DFT (r2SCAN) gives KNa2CuO2 (I4mm, tetragonal) a me* of 0.79 m₀.
r2SCAN+rVV10 gives Rb(H2S)(SH) (P-1) a me* of 0.38 m₀.
r2SCAN+rVV10 predicts that AuC3NH5Cl (P21/m, monoclinic) has a me* of 2.90 m₀.
DFT (r2SCAN) predicts that Li3VTe4 (P-43m, cubic) has a me* of 1.92 m₀.
DFT (LDA) predicts that NaHCl2 (Pnnm, orthorhombic) has a me* of 0.41 m₀.
r2SCAN+U predicts that TiVO4 (C2, monoclinic) has a me* of 2.10 m₀.
DFT (r2SCAN) gives Ca2MnS3 (Pnma) a me* of 0.79 m₀.
DFT (r2SCAN) gives Li5NBr2 (Immm, orthorhombic) a me* of 0.39 m₀.
DFT (PBEsol) predicts that InAl4BN6 (Cm, monoclinic) has a me* of 0.29 m₀.
DFT (r2SCAN) gives RbNa2VO4 (I-42m, tetragonal) a me* of 2.33 m₀.
hybrid DFT (HSE06) predicts that LaYAl2O6 (P4/mmm, tetragonal) (2:2 superlattice) has a me* of 0.46 m₀.
DFT (r2SCAN) gives Cs2KPu3O12 (R-3m, rhombohedral) a me* of 2.20 m₀.
r2SCAN+U gives Rb3WF6 (P4/mnc, tetragonal) a me* of 0.51 m₀.
DFT (r2SCAN) predicts that Mg2Pt3O8 (C2/m, monoclinic) has a me* of 1.30 m₀.
r2SCAN+rVV10 predicts that RbHgAsCl6 (P312, trigonal) has a me* of 1.20 m₀.
r2SCAN+U gives Sr2CoTaO6 (C2/m, monoclinic) a me* of 0.71 m₀.
r2SCAN+U predicts that CsSnMoF6 (Imma) has a me* of 1.10 m₀.
DFT (r2SCAN) gives La3AmO7 (Cmcm, orthorhombic) a me* of 11.00 m₀.
r2SCAN+rVV10 predicts that YInI4 (C2/m, monoclinic) has a me* of 0.85 m₀.
hybrid DFT (HSE06) predicts that Ba2SrMgS4 (P2/m, monoclinic) has a me* of 0.45 m₀.
DFT (r2SCAN) predicts that KBiTe2O8 (C2/c, monoclinic) has a me* of 0.88 m₀.
DFT (r2SCAN) predicts that Ba3Sc2O6 (I4/mmm, tetragonal) has a me* of 1.10 m₀.
DFT (r2SCAN) predicts that Ba2LaV3O11 (P21/c, monoclinic) has a me* of 6.40 m₀.
r2SCAN+rVV10 gives Cs2MgCdBi2 (P-4m2, tetragonal) a me* of 0.15 m₀.